DFT results

Calculations on a Te_Sb center in Li3DySb2 (#164) (growth conditions most conducive to defect formation) with r2SCAN with HSE06 band edges yield a ΔHf (EF = E_VBM + Eg/2) of 0.20 eV.
With r²SCAN, we obtain for Nb5W4Mn (#123) a shear modulus G of 68.5 GPa, a Young modulus of 184 GPa, a Poisson's ratio of 0.35, a ρ of 12.6 g cm⁻³, a K of 201 GPa and a universal anisotropy index A^U of 0.52.